First-principles data

Formula & Symmetry & Case & Theory & Result \\
\hline
cubic Ru2TaTi & Fm-3m & (110) slab & PBEsol & surface energy γ 2.38 J/m^2 \\
TaNbO4 & C2/m & - & perturbation theory (r²SCAN) & AMSET input high-frequency relative permittivity 8.4 \\
orthorhombic Ag2InSnSr & Imm2 & - & r²SCAN & rigidity modulus 16.5 GPa; E-modulus 44.8 GPa; Poisson coefficient 0.36; density 6.96 g/cc; incompressibility K 53.0 GPa; universal anisotropy 0.63 \\
cubic C4TaTi3 & Pm-3m & (100) slab, TiTaC2-terminated, with Ti2C2 beneath and, on the other side, Ti2C2-terminated, with TiTaC2 beneath & r²SCAN & average surface energy 1.75 J/m^2; mean tensile surface stress averaged over in-plane directions 3.6 N/m \\
triclinic P4RuSi4 & P1 & (101) slab, P-terminated, with P and Si beneath & r²SCAN & workfunction 4.95 eV \\
orthorhombic ordered Ge0.6875Si0.3125O2 & Cmmm & - & r²SCAN & electron DOS mass 0.34 m0; valence-band DOS effective mass 1.38 m0; minimum interband spacing to the next-higher band over near-edge electron states 0.47 eV; electron effective mass in the lightest direction 0.32 m0; largest principal value of the conduction-band effective mass tensor 0.37 m0; energy of the lowest opposite-spin conduction state above the conduction band minimum 0.00 eV \\
Sn2BiF & P4/nmm & - & r²SCAN+rVV10 & density 8.11 g/cc; decomposition energy ΔE_d (compound minus competing phases) 255 meV per atom; energy of cohesion 3.25 eV/atom; electronic density of states at the Fermi level N(E_F) 0.45 per eV per atom \\
monoclinic C3Ti5Zr & C2/m & - & r²SCAN with the coupling to phonons & electronic heat capacity coefficient γ_el (r2SCAN functional) 17.46 mJ/(mol K²) \\
monoclinic Nb2VW8 & C2/m & - & r²SCAN & stiffness matrix element C11 473 GPa; stiffness matrix element C12 180 GPa; stiffness matrix element C13 185 GPa; stiffness matrix element C22 480 GPa; stiffness matrix element C23 180 GPa; stiffness matrix element C33 470 GPa \\
Tl2SrCl4 & P4122 & - & r²SCAN+rVV10 & E_f -1.88 eV/atom \\
orthorhombic MoNi3O10Te2 & P212121 & - & r²SCAN+U & average partial charge on nickel by Bader partitioning 1.39 e; average partial charge on molybdenum by Bader partitioning 2.76 e; average partial charge on tellurium by Bader partitioning 2.36 e; average partial charge on oxygen by Bader partitioning -1.17 e \\
B20 AlPt & - & - & r²SCAN & energy of the highest-frequency phonon mode 47 meV \\
rhombohedral ordered MnHf0.5Ti0.5O3 & R3 & - & r²SCAN+U shifted to the HSE06 gap & direct absorption onset at α = 1 μm⁻¹ 3.67 eV; calculated absorption edge offset above E_g 0.10 eV; direct absorption onset at α = 10 μm⁻¹ 3.73 eV; linear absorption coefficient (direct transitions, 589 nm) 0.00 per μm; ideal solar cell efficiency for a 0.5 μm thick absorber with direct absorption only 0.6 % \\
BaSr2Ti2O7 & I4/mmm & - & r²SCAN shifted to the HSE06 gap & long-wavelength index of refraction 2.14; ε_∞ 4.60; refractive index n (λ = 589 nm) 2.22; optical birefringence (λ → ∞) 0.028; double refraction for 589 nm light 0.031; Abbe number (ν_d) 21 \\
silver(111)/cobalt triantimonide (110) junction & - & - & r²SCAN+rVV10 & minimum atom–atom distance between film and substrate 2.51 angstrom \\
SrCeVO4 & I4mm & - & r²SCAN+U & electron effective mass in the ab plane 0.56 m0 \\
tantalum disulfide (0001)/ZrRu(110) junction, coincidence cell 3 & - & - & r²SCAN+rVV10 & ideal work of separation (W_sep) 2.52 J/m^2; minimum atom–atom distance between film and substrate 2.34 angstrom; work function of TaS2 minus that of ZrRu 1.81 eV \\
triclinic AlGaSeTe3Zn & P1 & - & r²SCAN+rVV10 shifted to the HSE06 gap & calculated absorption edge offset above E_g 0.40 eV; direct absorption onset at α = 10 μm⁻¹ 2.85 eV; linear absorption coefficient (direct transitions, 589 nm) 0.00 per μm; ideal solar cell efficiency for a 0.5 μm thick absorber with direct absorption only 9.7 % \\
Si (elemental silicon) & - & Ge at a substitutional site paired with As at a substitutional site & r²SCAN & minimum energy found with respect to the nearest pair for charge +1 and defect–defect distance 3.85 Å 0.00 eV; minimum energy found with respect to the nearest pair for charge +1 and defect–defect distance 4.52 Å 0.01 eV; minimum energy found with respect to the nearest pair for charge +1 and defect–defect distance 5.45 Å 0.00 eV \\
orthorhombic BrDyS & Pmmn & evaluated at temperature T = 600 K & r²SCAN+rVV10 & 50% thermal conductivity accumulation frequency at 100 nm grain size 57 1/cm; 90% thermal conductivity accumulation frequency at 100 nm grain size 230 1/cm \\
orthorhombic Ta5VW6 & Immm & - & r²SCAN & colour parameter L* 77; CIELAB a* (+ red, − green) 2; b* value 0.00; CIE 1976 a,b chroma 2 \\
monoclinic Al5In2P4Sb3 & Cm & - & r²SCAN & E_f -0.42 eV/atom \\
cubic NZn2Zr4 & Fd-3m & - & r²SCAN & density 7.03 g/cc; decomposition energy ΔE_d (compound minus competing phases) 28 meV per atom; energy of cohesion 5.14 eV/atom; electronic density of states at the Fermi level N(E_F) 0.73 per eV per atom \\
PrCoSi & P4/nmm & - & r²SCAN & total magnetic moment without the 4f contribution 0.00 μB per formula unit \\